Simulation summary

Task: estimate the HSE06+D3(BJ) result for AsOF (space group P21).
Answer: calculated band gap 5.4 eV

Q: What does HSE06 hybrid DFT give for a Cd-site vacancy (V_{Cd}) in MgHgCd2S4 (space group I-42m)?
A: The transition level above valence band (+4/+2) is 0.19 eV, the transition level below conduction band (+4/+2) is 2.03 eV, the transition level above valence band (+2/0) is 0.91 eV, the transition level below conduction band (+2/0) is 1.31 eV, the transition level above valence band (0/-2) is 1.15 eV and the transition level below conduction band (0/-2) is 1.06 eV.

Q: What does r2SCAN+rVV10 give for CrSiSe3 (space group R-3) (temperature: 300 K)?
A: The lattice thermal conductivity is 18 W/(m K), the isotopically pure lattice thermal conductivity is 18 W/(m K), the lattice thermal conductivity in 100 nm grains is 7.9 W/(m K), the lattice thermal diffusivity is 10 mm²/s, the isochoric heat capacity is 1.70 MJ/(m³ K) and the heat capacity weighted anharmonic linewidth percent of frequency is 0.56.

Q: What does DFT (PBEsol) give for rock-salt cadmium selenide (uniaxial [001] strain of +1.5%)?
A: The density of states within about 0.2 eV of the Fermi level is 0.300 states/eV per atom, the mean Fermi velocity is 4.229 10⁵ m/s, the energy relative to the unstrained cell is 1.235 meV/atom and the uniaxial stress, positive in tension is 1.325 GPa.

Q: What does r2SCAN meta-GGA give for Sc5MgCu4 (space group P4/mmm)?
A: The width of hyperbolic range is 0.00 eV and the mean interband ε2 from 800 to 2500 nm is 25.

Task: estimate the r2SCAN meta-GGA result for La2AuZn3Al4 (space group P-4m2).
Answer: electrons per atom (filled shells, La 5d) 2.5, band centre from the Fermi level (filled shells, La 5d) -2.05 eV, electrons per atom (filled shells, La 4f) 0.1, band centre from the Fermi level (filled shells, La 4f) -1.61 eV, electrons per atom (filled shells, Au 5d) 9.6 and band centre from the Fermi level (filled shells, Au 5d) -5.30 eV

Task: estimate the HSE06 hybrid DFT result for Y2PdAg (space group P4/mmm) (under biaxial strain of -1% in the (110) plane).
Answer: volume 23 Å³/atom

Q: What does r2SCAN meta-GGA give for BaAlSi4O3N5 (space group Cmc21)?
A: The elastic constant (C11) is 325 GPa, the elastic constant (C12) is 60.5 GPa, the elastic constant (C13) is 93.2 GPa, the elastic constant (C22) is 223 GPa, the elastic constant (C23) is 106 GPa and the elastic constant (C33) is 293 GPa.

Task: estimate the r2SCAN meta-GGA result for the lithium peroxide (110) surface (space group C2/m) (Li termination above O).
Answer: outer atoms move out from slab middle (Li) -0.09 Å

Q: What does r2SCAN meta-GGA give for He migration by the interstitial mechanism in SiC (4H, charge 0) (remark: this method missed its lab check)?
A: The migration barrier (within the (0 0 1) plane) is 2.15 eV.

Q: What does r2SCAN+SOC give for Cu2SiSe3 (space group Cmc21) (remark: The undoped crystal's own electrons and holes change the coefficient by 10 μV/K or more up to 10¹⁸ per cm³ at 900 K, and the second set's often at heavier doping and lower temperature too. Those values hang on the gap, and on giving electrons and holes the same relaxation time. r2SCAN usually makes a gap too narrow. HSE06 gives these bands a gap of 1.68 eV)?
A: The undoped conductivity over relaxation time (600 K) is 0.00081 ×10¹⁸ per Ω m s and the undoped conductivity over relaxation time (900 K) is 0.031 ×10¹⁸ per Ω m s.

Q: What does r2SCAN meta-GGA give for Y2Zn3Ge (space group Fmmm)?
A: The electrons per atom (filled shells, Y 4d) is 2.5, the band centre from the Fermi level (filled shells, Y 4d) is -2.14 eV, the electrons per atom (filled shells, Zn 3d) is 9.9, the band centre from the Fermi level (filled shells, Zn 3d) is -7.51 eV, the electrons per atom (filled shells, Ge 4s) is 1.5 and the band centre from the Fermi level (filled shells, Ge 4s) is -8.95 eV.

Q: What does r2SCAN+SOC give for p-type transport in lithium hexafluorozirconate (space group C2/c) (remark: The holes are so heavy that they may hop rather than move in bands, which the calculation assumes)?
A: The Seebeck coefficient at 300 K (doping 1e+18 per cm³) is 756 μV/K, the Seebeck coefficient at 300 K (doping 1e+19 per cm³) is 557 μV/K, the Seebeck coefficient at 300 K (doping 1e+20 per cm³) is 360 μV/K and the Seebeck coefficient at 300 K (doping 1e+21 per cm³) is 168 μV/K.

Task: estimate the r2SCAN+SOC result for MnAuSe2 (space group R-3m).
Answer: orbital moments (spins along c, Mn) 0.035 μB and orbital moments (spins along a, Se) 0.004 μB

Task: estimate the r2SCAN+U+rVV10 shifted to the HSE06 gap result for RbAgMnCl4 (space group P2_1/m).
Answer: refractive index at 589 nm (along b) 1.75, refractive index at 589 nm (at 39° from a) 1.76 and refractive index at 589 nm (at 23° from c) 1.80

Q: What does r2SCANh give for CeRu4P12 (space group Im-3) (on the r2SCAN structure)?
A: The calculated least direct gap is 0.59 eV.
In experiments on it, the band gap is 0.08 eV (filled skutterudite, NMR).

Task: estimate the r2SCAN+rVV10 with HSE06 band edges result for Zr incorporated on the La sublattice (Zr_{La}) in SrLaAgSe2S (space group Cmcm) (remark: further charges may be stable).
Answer: transition level above valence band (+1/0) 1.71 eV and transition level below conduction band (+1/0) 0.60 eV

Q: What does r2SCAN meta-GGA give for Sr2Pd4P3 (space group I-4m2)?
A: The formation energy is -1.0 eV/atom.

Task: estimate the rev-vdW-DF2 result for SrGa2P2 (space group R-3m).
Answer: formation energy -0.7 eV/atom

Task: estimate the HSE06 hybrid DFT result for Rb2RhCl4F2 (space group C2/m).
Answer: calculated band gap 1.8 eV

Task: estimate the r2SCAN+rVV10 result for W3MoTe8 (space group P-6m2).
Answer: calculated least direct gap with spin-orbit coupling 0.72 eV

Q: What does MS-B86bl give for CsY2TlSe4 (space group P-6m2) (ε = +1% along [0001], all other strain components zero)?
A: The energy relative to the unstrained cell is 0.546 meV/atom and the uniaxial stress, positive in tension is 0.612 GPa.

Q: What does HSE06 hybrid DFT give for Y2AsSb (space group P-6m2)?
A: The density of states within about 0.4 eV of the Fermi level is 0.107 states/eV per atom.

Task: estimate the r2SCAN+rVV10 shifted to the HSE06 gap result for CaCd5Cl12 (space group C2/m).
Answer: refractive index at long wavelengths 1.82, electronic permittivity 3.30, refractive index at 589 nm 1.85, birefringence at long wavelengths 0.040, birefringence at 589 nm 0.042 and Abbe number 38

Task: estimate the DFT (PBEsol) result for Fr2AgScBr2Cl4 (space group I4/mmm) (remark: without LO-TO splitting).
Answer: highest zone-center phonon 280 cm-1

Task: estimate the r2SCAN+U result for BaCuCm2O5 (space group P4/mbm).
Answer: energy above hull 0.0 meV/atom, density 9.98 g/cm³, net moment 0.00 μB per formula unit and formation energy with spin-orbit coupling -2.857 eV/atom

Q: What does r2SCAN+U give for Li3FeRhO5 (space group P-1)?
A: The energy above hull is 13 meV/atom and the density is 4.78 g/cm³.

Task: estimate the r2SCAN with HSE06 band edges result for an Ir-site vacancy (V_{Ir}) in Hf2RhIrAs2 (space group Pm) (1b lattice site, (x, y, z) = (0.69, 0.5, 0.56), growth limit where this defect forms most easily).
Answer: formation energy with Fermi level in mid gap 0.96 eV

Task: estimate the r2SCAN+U+rVV10 result for Li2CaMnI6 (space group R3).
Answer: electron density of states mass 6.4 m_e, effective density of conduction states at 300 K 4e+20 per cm³, distance to the next conduction band of its spin 0.03 eV, hole mass 3.5 m_e, hole density of states mass 8.4 m_e and effective density of valence states at 300 K 6.1e+20 per cm³

Task: estimate the PET-OMat-S (machine-learned potential) result for Ni3Sb (space group I4/mmm).
Answer: bulk modulus 165 GPa

Task: estimate the HSE06 hybrid DFT result for La2InFeO6 (space group R-3) (remark: not the ground state).
Answer: formation energy -2.6 eV/atom

Q: What does r2SCAN meta-GGA give for Ag2CdO4 (space group I4_1/a) (temperature: 300 K)?
A: The cubic forces at classical thermal displacements percent of harmonic is 15, the four phonon percent of heat carrying phonons scattering is 9 and the tunnelling percent of conductivity is 5.